formula & symmetry & functional & result \\
\hline
CsBa$_{2}$Mn$_{2}$F$_{11}$ & I4/mmm, #139 & r²SCAN+U & energy above hull 8 meV/atom; density 4.37 g/cm³ \\
Sc$_{3}$Pt$_{4}$Al$_{7}$ & C2/m, #12 & DFT-r2SCAN & colour CIELAB (L*) 80; colour CIELAB (a*) 3; colour CIELAB (b*) 8; colour CIELAB (C*) 8 \\